compound, symmetry, case, method, remark, ΔE_sub [eV]
Ga7AlP4As4, "P3m1, trigonal", "Ge_As defect (site 4 of 4), substitution level 1/12", TPSS, doubtful: it includes the strain energy of another functional's geometry, 1.19
La3GeS2, P-3m1, "Si substituting for Ge, 1 in 4", PET-OMat-S (machine-learned potential), -, 0.40
TaMo7N8, "Cm, monoclinic", "P_N defect (site 5 of 6), substitution level 1/16", PBEsol, -, 2.27
YPdAs, "P4/nmm, tetragonal", "Sb_As defect, substitution level 1/8", SOGGA, -, 0.52
Zr6GaBi, "Pm-3, cubic", "Hg_Ga defect, substitution level 1/4", PET-OMAD-S (machine-learned potential), -, 0.19
Ca3Sc3ZnS8, "R-3m, rhombohedral", "Te_S defect (6-fold site), substitution level 1/16", r²SCAN, -, 2.42
PdNi2Si3, "P4mm, tetragonal", "Sb_Si defect (site 1 of 6), substitution level 1/24", MS-B86bl, doubtful: it includes the strain energy of another functional's geometry, 1.85
ZrAuGe2, "P4/nmm, tetragonal", "Si_Ge defect (next to 4 Ge and 4 Zr), substitution level 1/16", TM, doubtful: it includes the strain energy of another functional's geometry, 0.05
Sr2SnO4, "P42/ncm, tetragonal", "Si_Sn defect, substitution level 1/4", r²SCAN, -, -2.72
AgCd2InS4, "I-42m, tetragonal", "Pb_In defect, substitution level 1/5", r2SCAN+rVV10, -, 1.69
MnIn2S2Se2, "Cm, monoclinic", "Fe_Mn defect, substitution level 1/4", LDA, doubtful: it includes the strain energy of another functional's geometry, 0.65
Y2Sc2CSb2, "I4/mmm, tetragonal", "Bi_Sb defect, substitution level 1/10", r2SCAN+SOC, doubtful: it includes the strain energy of another functional's geometry, 0.72